Simulation summary

According to r2SCAN+rVV10, monoclinic NaYP2S6 (C2) has a unit cell volume (20 atoms) of 471.6 Å³.

At the r2SCAN+U level, Fe4O5 (Cmcm) shows a cell volume V (Z = 4) of 361.4 Å³.